- orthorhombic Ag₂BaSe₄Sn [I222, No. 23], at 300 K: r2SCAN+rVV10 lattice thermal conductivity along the a axis 0.67 W/(m K), lattice thermal conductivity along the b axis 0.45 W/(m K), c-axis lattice thermal conductivity 0.47 W/(m K); vs expt.: thermal conductivity 0.5 W/(m K) (298 K, lattice part)
- tetragonal IrPd₂ [I4/mmm, No. 139], at 4 GPa: HSE06 mean density of states in a window of roughly ±0.2 eV centred on E_F 1.084 states/eV per atom, average band velocity magnitude at E_F 5.209 10⁵ m/s
- hexagonal BaCuSn [P6₃/mmc, No. 194]: MACE-MPA-0 (machine-learned potential) min. optical phonon freq. at Γ (imag. as negative) 49.71 1/cm
- triclinic C₁₀H₁₄FeN₄O₁₂ [P1̄, No. 2], at 8 GPa: rVV10 (remark: without LO-TO splitting) maximum zone-center phonon frequency (no LO-TO splitting) 3409 1/cm